Crystal, Symmetry, Method, Magnetic moment [μB/atom]
Ga₂Mg₂PN₅, Cmc2₁, r2SCAN+rVV10, 0.0